DFT results

Crystal & Space group & Method & Result \\
\hline
Ni6GeTe2 & I4mm & DFT-r2SCAN & energy of formation -0.2 eV per atom \\
LiCu2F5 & Cmcm & DFT-r2SCAN & nearest neighbours (Li–F) 1.86 Å; nearest neighbours (Cu–F) 1.87 Å \\